{"formula": "Ag2In", "sg": "P63/mmc", "xc": "DFT (PBEsol)", "cell volume V (6 atoms) [Å³]": 110.7}
{"formula": "TaRu2N3", "sg": "P-6m2", "xc": "DFT (LDA)", "cell volume V (Z = 1) [Å³]": 60.02, "volume per atom [Å³]": 10.00}
{"formula": "In4GaP3As2", "sg": "Cm", "xc": "GFN1-xTB (tight binding)", "cell volume V (20 atoms) [Å³]": 520.2, "volume per atom [Å³]": 26.01}
{"formula": "HfTa2Rh3Zn6", "sg": "Cmm2", "xc": "PET-MAD-S 1.6 (machine-learned potential)", "cell volume V [Å³]": 361.6, "number of formula units Z": 2}
{"formula": "AlVO3", "sg": "C2/m", "xc": "DFT (PBEsol)", "cell volume V [Å³]": 189.1, "number of atoms in the cell": 20}
{"formula": "Sn2Se3S", "sg": "R-3m", "xc": "DFT (PBEsol)", "cell volume V (hexagonal axes, 36 atoms) [Å³]": 920.8}
{"formula": "MgCd2SSe2", "sg": "Cmc21", "xc": "DFT (PBEsol)", "cell volume V (Z = 4) [Å³]": 628.4}
{"formula": "CaNiSn", "sg": "P21/c", "xc": "DFT (r2SCAN)", "cell volume V (12 atoms) [Å³]": 269.0}
{"formula": "pyrochlore Hg2Ru2O7", "xc": "DFT (r2SCAN)", "cell volume V (Z = 8) [Å³]": 1069, "volume per atom [Å³]": 12.15}
{"formula": "LiSr2BrO6", "sg": "Fm-3m", "xc": "DFT (r2SCAN)", "cell volume V [Å³]": 462.4, "number of formula units Z": 4, "volume per atom [Å³]": 11.56}
{"formula": "CuCd5O6", "sg": "P31m", "xc": "MACE-MPA-0 (machine-learned potential)", "cell volume V (Z = 1) [Å³]": 193.1}
{"formula": "KGdPt4", "sg": "F-43m", "xc": "DFT (r2SCAN)", "cell volume V [Å³]": 456.7, "number of formula units Z": 4, "volume per atom [Å³]": 19.03}
{"formula": "PtNiSi2", "sg": "P4mm", "xc": "SevenNet-l3i5 (machine-learned potential)", "remark": "doubtful: it relaxed to a cell whose proportions differ from the given one's by over 8%", "cell volume V [Å³]": 52.18, "number of atoms in the cell": 4}
{"formula": "Ag8In8Te7Se8S", "sg": "C2", "xc": "HSEsol", "cell volume V (64 atoms) [Å³]": 1875}
{"formula": "La2NiSi3", "sg": "P-6m2", "xc": "DFT (LDA)", "cell volume V (6 atoms) [Å³]": 119.4}
{"formula": "lanthanum tantalate (LaTaO4)", "sg": "P2/c", "xc": "DFT (r2SCAN)", "cell volume V (12 atoms) [Å³]": 165.7, "volume per atom [Å³]": 13.81}
{"formula": "Mg3CdCl8", "sg": "R-3m", "xc": "r²SCAN+rVV10", "cell volume V (hexagonal axes) [Å³]": 823.0, "number of atoms in the cell": 36}
{"formula": "AgAl5", "sg": "P-3m1", "xc": "DFT (r2SCAN)", "cell volume V (6 atoms) [Å³]": 97.03}
{"formula": "Au7Zn2Al", "sg": "C2/c", "xc": "DFT (r2SCAN)", "cell volume V [Å³]": 666.0, "number of atoms in the cell": 40, "volume per atom [Å³]": 16.65}
{"formula": "strontium thioaluminate (SrAl2S4)", "sg": "I422", "xc": "PET-OMat-S (machine-learned potential)", "cell volume V [Å³]": 336.5, "number of atoms in the cell": 14}
{"formula": "Ca3N", "sg": "P63/mcm", "xc": "r²SCAN+rVV10", "cell volume V (8 atoms) [Å³]": 233.0}
{"formula": "LiLuTe2", "sg": "P-3m1", "xc": "DFT (PBEsol)", "cell volume V [Å³]": 105.3, "number of formula units Z": 1}
{"formula": "La3Tl2", "sg": "Immm", "xc": "PET-OMAD-S (machine-learned potential)", "cell volume V [Å³]": 310.6, "number of formula units Z": 2, "volume per atom [Å³]": 31.06}
{"formula": "FeTiS", "sg": "F-43m", "xc": "hybrid DFT (HSE06)", "cell volume V [Å³]": 152.8, "number of atoms in the cell": 12}